## SrO (100) (Fm3̄m) grown on Sc₄C₃ (100) (I4̄3d)
r2SCAN+rVV10 results
shortest interatomic distance across the interface: 2.08 Å